DFT results

Sc2RhB6 (Pbam)
functional: DFT (r2SCAN)
interband imaginary permittivity ε″ at 0.5 eV: 52
interband imaginary permittivity ε″ at 0.75 eV: 34
interband imaginary permittivity ε″ at 1 eV: 19
interband imaginary permittivity ε″ at 1.25 eV: 13
interband imaginary permittivity ε″ at 1.5 eV: 12
interband imaginary permittivity ε″ at 2 eV: 17

beta-Ga2O3 (C2/m), S on O's site next to Ti on Ga's site
functional: hybrid DFT (HSE06)
remark: shallow levels aren't counted
most negative thermodynamically stable charge state: 0 e

AgMgSc₄ (P4/mmm)
functional: MACE-MPA-0 (machine-learned potential)
remark: without LO-TO splitting
highest-frequency Γ mode without LO–TO splitting: 218 cm^-1

cubic yttria, complex formed by the H interstitial and a Si substitutional on Y
functional: PBE0
remark: Si_Y–H_i(-2) has rearranged away from the named sites
binding energy of the complex (> 0 is attractive) for Si_Y[-1] + Hᵢ[-1] ⇌ (Si_Y–Hᵢ)[-2]: -0.19 eV

F₁₂K₂SrV₃ (C2/m)
functional: r²SCAN+U
formation energy relative to the convex hull: 26 meV atom⁻¹
D_calc: 3.09 g cm⁻³

PrAuCd (P-62m)
functional: DFT (r2SCAN)
incompressibility: 79 GPa

BaInPt₂Sn (P1̄), neutral Sn on the In site, supercell of 30 atoms
functional: rev-vdW-DF2
electronic density of states near the Fermi level (within about 0.4 eV): 0.543 states/eV per atom

Li3OsCl8 (C222)
functional: DFT (r2SCAN)
ΔEf: -1.3 eV atom⁻¹

O₅SSn (C2/c), free carriers (electrons)
functional: r²SCAN+SOC
Seebeck coefficient at 900 K and a carrier concentration of 1e+18 cm⁻³: -578 μV/K
Seebeck coefficient at 900 K and a carrier concentration of 1e+19 cm⁻³: -381 μV/K
Seebeck coefficient at 900 K and a carrier concentration of 1e+20 cm⁻³: -193 μV/K
Seebeck coefficient at 900 K and a carrier concentration of 1e+21 cm⁻³: -63 μV/K

CeF₆RbTl (P4₂nm)
functional: DFT (r2SCAN)
average Rb Bader charge: 0.92 e
average Tl Bader charge: 0.91 e
average Ce Bader charge: 2.62 e
average F Bader charge: -0.74 e

HgSb₂ (P3̄m1)
functional: PBEsol+SOC
electron–phonon coupling constant λ: 0.72
proportion of the total e-ph coupling strength λ carried by the three lowest-lying branches: 51 %
superconducting critical temperature Tc: 2.1 K
Tc (anisotropic): 2.2 K
McMillan Tc: 2.3 K
Tc^AD: 2.4 K

Ba₂O₂Te (C2/m)
functional: hybrid DFT (HSE06)
calculated smallest direct gap: 2.431 eV
harmonic average of the effective mass of holes over crystal directions: 0.615 m_e

Sr2Fe2O5 (Pbam)
functional: r²SCAN+U
formation energy relative to the convex hull: 9 meV atom⁻¹
D_calc: 5.22 g cm⁻³

GeHfMn (I4/mmm)
functional: DFT (r2SCAN)
Ge 4p electron count per atom (filled states): 3.3
occupied Ge 4p band centre relative to EF: -3.51 eV

CeLi₂S₃ (C2/c)
functional: DFT (r2SCAN)
elastic constant C11: 63.9 GPa
elastic constant C12: 29.5 GPa
elastic constant C13: 26.6 GPa
elastic constant C22: 80.0 GPa
elastic constant C23: 32.8 GPa
elastic constant C33: 98.2 GPa

K4IrO4 (C2/m)
functional: DFT (r2SCAN)
vibrational free energy at 50 K: 44 meV atom⁻¹
vibrational free energy at 100 K: 41 meV atom⁻¹
vibrational free energy at 200 K: 24 meV atom⁻¹
vibrational free energy at 298 K: -3 meV atom⁻¹
vibrational free energy at 600 K: -124 meV atom⁻¹
vibrational free energy at 1000 K: -342 meV atom⁻¹

CoGa₂Na₂O₆ (C2/m)
functional: r²SCAN+U shifted to the HSE06 gap
static refractive index n(0): 2.06
ε∞: 4.26
n at 589 nm: 2.18
long-wavelength birefringence: 0.275
Δn at 589 nm: 0.354
νd: 11

D022 trinickel aluminide
functional: DFT (PBEsol)
(ρλ)_ab: 9.954 10⁻¹⁶ Ω m²
(ρλ)_c: 6.262 10⁻¹⁶ Ω m²

cubic BaZrO3 (Pm-3m), Ba and Zr on each other's sites, charge: 0
functional: DFT (r2SCAN)
total energy change on exchanging the positions of two nearby atoms: 6.32 eV

SSe₂Zr(001) slab (P2₁/m), outermost layer 2 Se, subsurface Zr, from the bulk band edges
functional: r²SCAN+rVV10
E_vac − E_VBM: 5.9 eV

melt-quenched amorphous Se-Ge (5 at.% Ge, balance Se)
functional: r²SCAN+rVV10
remark: a learned potential made the glass
mean Born charge of Ge: 2.33 e
mean Born charge of Se: -0.12 e

silver dithionate (P2₁/m)
functional: DFT (PBEsol)
incompressibility: 48 GPa

melt-quenched amorphous Sr₂₀.₅Si₁₈.₄Y₃.₈O₄₅.₈N₁₁.₅
functional: a learned potential
mass density ρm: 3.882 g cm⁻³
atomic density (N): 65.880 atoms/nm³
mean coordination of the cations: 5.551

BaIr₂Zn₃ (Cmcm)
functional: DFT (r2SCAN)
density of electronic states at εF: 0.55 per eV per atom

half-Heusler NiSbTm
functional: DFT (r2SCAN)
remark: 4f moments left out
magnetization M: 0.0 Bohr magnetons per atom

In2Se3-up/BiI₃ heterobilayer
functional: r²SCAN+rVV10 with HSE06 band edges
CBO (top layer − the bottom layer): -0.711 eV

Tl3Sc(AsO4)2 (P-3m1)
functional: DFT (r2SCAN)
minimum arsenic–oxygen bond distance d_min: 1.66 Å
minimum scandium–oxygen bond distance d_min: 2.10 Å
minimum thallium–oxygen bond distance d_min: 2.55 Å

amorphous Si64Y36 oxide
functional: a learned potential
mass density ρm: 3.290 g cm⁻³
atomic density (N): 70.625 atoms/nm³
mean coordination of the cations: 4.884

CdSe₅Sn₄ (I4/mmm)
functional: PET-MAD-S 1.6 (machine-learned potential)
volume: 27 Å³ per atom

Ru₃Sc₂Si (P6₃/mmc)
functional: DFT (r2SCAN)
remark: the magnetic order is undecided
maximum on-site magnetic moment: 0.69 Bohr magnetons
magnetisation μ0M: 0.22 T
Fermi-level spin polarization magnitude: 5 %
ferromagnetic stabilization energy relative to the lowest competing magnetic order: 2 meV per magnetic atom

Li₂O₉S₂V (I4cm)
functional: r²SCAN+U
rms vibrational amplitude of lithium in the c direction at 298 K: 0.139 Å
u_rms,⊥c(Li, 298 K): 0.125 Å
rms vibrational amplitude of vanadium in the c direction at 298 K: 0.151 Å
u_rms,⊥c(V, 298 K): 0.073 Å
rms vibrational amplitude of sulfur in the c direction at 298 K: 0.121 Å
u_rms,⊥c(S, 298 K): 0.081 Å

ClF₂Gd (Cmcm)
functional: DFT (r2SCAN)
Weiss temperature θW: 2.3 K